First-principles data

At the r2SCAN level, Rb2PtClF3 (space group Amm2) shows a heat of formation of -2.14 eV atom⁻¹. According to r2SCAN, HfZrNbAl (space group Amm2) has a heat of formation of -0.25 eV atom⁻¹. According to PET-OMat-S (machine-learned potential), Ag2AlGaS4 (space group P3m1) (1 + 1 superlattice) has a heat of formation of -0.53 eV atom⁻¹. According to LAK, Cd2SSe (space group I41/amd) has a heat of formation of -0.73 eV atom⁻¹. At the SevenNet-l3i5 (machine-learned potential) level, BaO4IBr (space group Aea2) shows a heat of formation of -0.92 eV atom⁻¹. At the r2SCAN level, MnSbO4 (space group P21/c) shows a heat of formation of -1.77 eV atom⁻¹. At the HSE06+D3 level, Ag2RhSiSe5 (space group P21/m) shows a heat of formation of -0.38 eV atom⁻¹. According to r2SCAN+rVV10, Sb2O2S (space group P21/m) has a heat of formation of -0.96 eV atom⁻¹.